1. HfSb2 [I4/mcm]: HSE06 lowest optical-branch frequency at the BZ center (negative for an imaginary mode) 52.65 cm-1
2. TlGe2Sb [I-42d, tetragonal]: r²SCAN lowest optical-branch frequency at the BZ center (negative for an imaginary mode) 29.56 cm-1
3. CsRbCaCl4 [I4mm], -1.2% biaxial strain in the (001) plane: PBEsol lowest optical-branch frequency at the BZ center (negative for an imaginary mode) 22.27 cm-1, average high-frequency dielectric constant 2.626, n_avg (long-wavelength limit, mean over directions) 1.620, birefringence (n_e − n_o) -0.001
4. La2Zr2O5Te2 [I4/mmm], at 6 GPa: HSE06 lowest optical-branch frequency at the BZ center (negative for an imaginary mode) 49.88 cm-1
5. tI16-B2CO, external pressure of 10 GPa: r²SCAN lowest optical-branch frequency at the BZ center (negative for an imaginary mode) 403.8 cm-1, average high-frequency dielectric constant 4.803, n_avg (long-wavelength limit, mean over directions) 2.192, birefringence (n_e − n_o) 0.013
6. Ge6SiC [P3m1, trigonal]: PBEsol lowest optical-branch frequency at the BZ center (negative for an imaginary mode) 50.52 cm-1
7. Cd2HgCu2S5 [R3m, rhombohedral]: PBEsol lowest optical-branch frequency at the BZ center (negative for an imaginary mode) 23.32 cm-1
8. MgHfCu2Ga2 [P-3m1, trigonal]: PBEsol lowest optical-branch frequency at the BZ center (negative for an imaginary mode) 83.75 cm-1, basal-plane resistivity due to electron-phonon scattering at 300 K 13.13 μΩ·cm, phonon resistivity ρ_ph parallel to c at T = 300 K 12.39 μΩ·cm, electron-phonon coupling parameter 0.298, electronic mean free path at T = 300 K 10.85 nm
9. Ra2ZrSnO6 [Fm-3m, cubic]: PBEsol lowest optical-branch frequency at the BZ center (negative for an imaginary mode) 92.58 cm-1, average high-frequency dielectric constant 4.801, n_avg (long-wavelength limit, mean over directions) 2.191, birefringence (n_e − n_o) 0.000
10. Cu2CdSnS2Te2 [Fmm2, orthorhombic], external pressure of 1 GPa: PBEsol lowest optical-branch frequency at the BZ center (negative for an imaginary mode) 41.38 cm-1
11. Tl2HgSnS4 [C2, monoclinic]: MACE-MPA-0 (machine-learned potential) lowest optical-branch frequency at the BZ center (negative for an imaginary mode) 13.05 cm-1
12. LaPd2Al [R-3m]: HSE06 lowest optical-branch frequency at the BZ center (negative for an imaginary mode) 88.19 cm-1
13. Hf4CO2N [P4/mmm, tetragonal]: MACE-MPA-0 (machine-learned potential) lowest optical-branch frequency at the BZ center (negative for an imaginary mode) -64.95 cm-1
14. L12 Ni3Co [Pm-3m, cubic]: HSE06 lowest optical-branch frequency at the BZ center (negative for an imaginary mode) 197.6 cm-1
15. RbCd2BO3BrCl [R3, rhombohedral]: HSE06 lowest optical-branch frequency at the BZ center (negative for an imaginary mode) 27.03 cm-1
16. LaTaN2Te [P4mm]: PET-OMat-S (machine-learned potential) lowest optical-branch frequency at the BZ center (negative for an imaginary mode) 75.96 cm-1